| formula | method | remark | ρKG(300 K) [μΩ cm] |
|---|---|---|---|
| non-crystalline Ta₇₆Mo₁₉Ni₅ (at.%) | DFT-r2SCAN | a learned potential made the glass; some cells are partly ordered | 144 |